Calculated properties

At the DFT-PBEsol level, orthorhombic Hf₂InKSe₆ (Amm2) shows a unit cell volume of 560.5 Å³, a number of formula units Z of 2 and a volume per atom of 28.02 Å³.
At the DFT-PBEsol level, monoclinic AlTi₄SiC₂ (Pm) shows a unit cell volume of 104.7 Å³ and a number of atoms in the cell of 8.
At the DFT-PBEsol level, Ag2ZrCl6 (R-3) shows a unit cell volume (hexagonal axes) of 658.2 Å³ and a number of atoms in the cell of 27.
According to DFT (LDA), tetragonal calcium thioaluminate (P4̄2m) has a unit cell volume of 166.1 Å³ and a number of atoms in the cell of 7.
At the rev-vdW-DF2 level, tetragonal GaAl₂N₃ (I4/mmm) shows a unit cell volume of 106.5 Å³ and a number of formula units Z of 2.
At the optPBE-vdW level, monoclinic TeSe₂ (C2) (remark: doubtful: it relaxed to a cell whose proportions differ from the given one's by over 8%) shows a unit cell volume (6 atoms) of 179.6 Å³.
According to DFT-r2SCAN, monoclinic thorium oxyfluoride (C2/m) has a unit cell volume of 221.6 Å³ and a number of atoms in the cell of 16.
At the rigid-ion Morse (force field) level, Ruddlesden-Popper Sr2TiO4 (I4/mmm) shows a unit cell volume of 193.8 Å³ and a number of formula units Z of 2.
At the DFT-r2SCAN level, cubic SnAuZr₆ (Pm3̄) shows a unit cell volume (Z = 1) of 172.2 Å³ and a volume per atom of 21.53 Å³.
At the DFT-r2SCAN level, rhombohedral Nb₄Ag₂O₁₁ (R3c) shows a unit cell volume (hexagonal axes, 102 atoms) of 1243 Å³.
At the rVV10 level, cubic AuPdLi₂ (Fm3̄m) shows a unit cell volume of 229.5 Å³ and a number of formula units Z of 4.
At the DFT-PBEsol level, CuAuAg3 (C2/c) shows a unit cell volume (Z = 4) of 314.4 Å³.
At the EAM (force field) level, orthorhombic AlAgNi₂ (Fmmm) (remark: doubtful: it relaxed to a cell whose proportions differ from the given one's by over 8%) shows a unit cell volume (16 atoms) of 230.4 Å³ and a volume per atom of 14.40 Å³.
At the DFT-r2SCAN level, tetragonal MoTa₅Si₄ (P4/m) shows a unit cell volume of 154.4 Å³ and a number of formula units Z of 1.
According to DFT-r2SCAN, tetragonal RhFe₂Cr (I4̄m2) has a unit cell volume of 103.8 Å³ and a number of formula units Z of 2.
At the DFT-r2SCAN level, orthorhombic HgAg₂F₄ (Imma) shows a unit cell volume (Z = 4) of 465.1 Å³.
According to DFT-r2SCAN, tetragonal Co₂SrN₂ (I4/mcm) has a unit cell volume (20 atoms) of 299.2 Å³.
According to DFT-r2SCAN, orthorhombic AlLa₂As (Cmcm) has a unit cell volume of 489.6 Å³ and a number of atoms in the cell of 16.
At the TPSS level, rhombohedral lutetium oxide (R3̄c) (remark: doubtful: the result may have an error that comes from the set-up or the analysis) shows a unit cell volume (hexagonal axes) of 384.1 Å³, a number of formula units Z of 6 and a volume per atom of 12.80 Å³.
At the PET-MAD-S 1.6 (machine-learned potential) level, cubic Ti₃Ge (Pm3̄m) shows a unit cell volume of 64.11 Å³ and a number of atoms in the cell of 4.
According to DFT-PBEsol, Hf2WMoN4 (C2/m) has a unit cell volume of 171.0 Å³, a number of atoms in the cell of 16 and a volume per atom of 10.69 Å³.
At the DFT-PBEsol level, CsCl-type ZnLa (Pm3̄m) shows a unit cell volume of 50.13 Å³ and a number of atoms in the cell of 2.
According to DFT-PBE, cubic In₄Sb₃N (P4̄3m) has a unit cell volume of 240.1 Å³, a number of formula units Z of 1 and a volume per atom of 30.02 Å³.
According to DFT-PBE, orthorhombic NiSrBa₂P₃ (Cmce) has a unit cell volume of 1573 Å³ and a number of atoms in the cell of 56.